DFT-PBEsol gives cubic Mg3BeSe4 (P-43m, no. 215) a hole effective mass mh* harmonically averaged over directions of 0.516 m_e, a GH of 20.02 GPa, a modulus of elasticity (Hill average) of 53.47 GPa, a highest Γ-point phonon frequency of the simulation cell of 441.2 cm-1, a mixing energy relative to MgSe and BeSe in the F-43m structure of 42.89 meV/atom and a Voigt-Reuss-Hill Poisson ratio ν_VRH of 0.336.
r2SCAN with HSE06 band edges predicts that a RhSi/Si(110) Schottky contact, with Ir segregation (remark: this method failed its lab check) has an n-type Schottky barrier height of 0.64 eV and a p-type Schottky barrier height of 0.48 eV.
r2SCAN+U gives rhombohedral ZnWF6 (R-3, no. 148) an EFG Vzz (F) of 11.1 ×10²¹ V/m² and an asymmetry parameter η of the F EFG tensor of 0.14.
r2SCANh gives MgHgZnSe3 (P3m1) a calculated minimum direct band gap of 1.274 eV.
DFT (r2SCAN) gives the (010) surface plane of monoclinic MnIrBr6 (C2/m, no. 12) a surface energy σ of 0.04 J/m^2.
DFT (r2SCAN) predicts that hexagonal Sr3RuN3 (P63/m, no. 176) has a ρλ product along the least favorable axis of 328 ×10⁻¹⁶ Ω m².
HSE06+BSE predicts that a sheet of rhombohedral HfZr3Se8 (R-3m, no. 166) (1 layer) has an EB of the lowest-lying direct exciton of 0.427 eV.
r2SCAN+rVV10 gives Cd2Be2S3Se (R3m) (-1.5% uniaxial strain along [1-100], other dimensions held) a calculated E_gap of 1.99 eV.